NiSbO4 (I41md) / r2SCAN+U / charge-current spin polarization P_j 100 %
monoclinic CaPdNpSe₃ (P2₁/m) / DFT-r2SCAN / charge-current spin polarization P_j 1 %